Calculated properties

compound  space group  method  plasma frequency [eV]  rms band velocity at the Fermi level [×10⁵ m/s]  figure of merit ρ_0λ [×10⁻¹⁶ Ω m²]  lowest plasma frequency ω_p [eV]  ω_p,max [eV]  product of resistivity and electron mean free path along the most favourable axis [×10⁻¹⁶ Ω m²]
CaCu₅In₇  Imm2, no. 44  DFT-r2SCAN  5.27  8.61  16.1  5.08  5.54  14.5